Pt8Zn2Ge (C2/m) | r²SCAN | imaginary part of the dielectric constant due to interband transitions at 3 eV 14 | imaginary part of the dielectric constant due to interband transitions at 5 eV 6.6
Ca2Mg2Al15 (R-3m) | r²SCAN | abs(CQ) for Mg 0.943 MHz | highest-frequency Mg NQR line 0.283 MHz
Ti4AuZnN2 (P-6m2) | r²SCAN | closest Ti–N contact distance 2.07 Å | closest Ti–Zn contact distance 2.80 Å | closest Ti–Au contact distance 2.85 Å
Pu3HfO7 (Cmcm) | r²SCAN | net magnetic moment μ 1.27 μB per atom
R-3m MgAl2Se4(0001) on Pmn21 Cu2HgSiSe4(010) | r2SCAN+rVV10 | W_sep 0.24 J m⁻² | shortest interfacial contact distance 3.58 Å | interfacial dipole energy -0.04 eV
K3AgZn2F9 (P-3m1) | r²SCAN | average QTAIM atomic volume of K 18.7 Å³ | average QTAIM atomic volume of Ag 14.4 Å³ | average QTAIM atomic volume of Zn 8.2 Å³ | average QTAIM atomic volume of F 14.0 Å³
AlV3O9 (C2/c) | r²SCAN | 44 component of the elastic stiffness tensor in Voigt notation 24.7 GPa | 55 component of the elastic stiffness tensor in Voigt notation 48.6 GPa | 66 component of the elastic stiffness tensor in Voigt notation 47.5 GPa | 15 component of the elastic stiffness tensor in Voigt notation -7.3 GPa | 25 component of the elastic stiffness tensor in Voigt notation 3.6 GPa | 35 component of the elastic stiffness tensor in Voigt notation 8.5 GPa
SnSi3CGe3 (R3m), In dopant on a Sn site (InSn), 1 in 4 | r²SCAN | a-axis length 3.821 Å | length of lattice vector c 37.83 Å | mean distance between the dopant and its 3 nearest neighbours 2.350 Å | atomic volume change ΔΩ/Ω0 -0.010 %
TiGeSi (C2/c) | r²SCAN | abs(CQ) for Ge 47.0 MHz | highest-frequency Ge NQR line 7.69 MHz | EFG tensor eigenvalue Vzz for Si -3.52 ×10²¹ V/m² | EFG asymmetry parameter η at the Si site 0.08
ordered Hg0.5Zn0.5Se (R3m) | HSE | calculated bandgap energy 0.76 eV
Ca2Au4Zn5 (Fmmm) | r²SCAN | closest Au–Zn contact distance 2.60 Å | nearest-neighbour spacing d(Zn–Zn) 2.68 Å | closest Ca–Au contact distance 3.09 Å
PtAg2 (P2/m) | GGA-PBEsol | calculated bandgap energy 0.00 eV
Nb2Fe3Al(21-30) (P6_3/mmc) | r²SCAN | E_surf 2.63 J m⁻²
AuSO4 (Pbca) | r2SCAN+rVV10 shifted to the HSE06 gap | E_onset (direct absorption, α = 1/μm) 3.12 eV | calculated onset energy in excess of the band gap Eg 0.00 eV | E_onset (direct absorption, α = 10/μm) 3.13 eV | direct optical absorption coefficient α at λ = 589 nm 0.00 per μm | theoretical maximum power conversion efficiency of a 0.5 μm thick solar cell from direct absorption 3.3 %
MgZnGeO4 (P4_122), at 600 K | r²SCAN | κph ∥ a 5.8 W m-1 K-1 | LTC along the b-axis 5.8 W m-1 K-1 | lattice thermal conductivity κl in the c direction 6.2 W m-1 K-1
ordered Hg0.25Zn0.75Se (Pmn2_1) | r2SCAN+rVV10 | phonon contribution to the Helmholtz free energy (T = 50 K) 25 meV atom⁻¹ | phonon contribution to the Helmholtz free energy (T = 100 K) 19 meV atom⁻¹ | phonon contribution to the Helmholtz free energy (T = 200 K) -5 meV atom⁻¹ | phonon contribution to the Helmholtz free energy (T = 298 K) -41 meV atom⁻¹ | phonon contribution to the Helmholtz free energy (T = 600 K) -194 meV atom⁻¹ | phonon contribution to the Helmholtz free energy (T = 1000 K) -456 meV atom⁻¹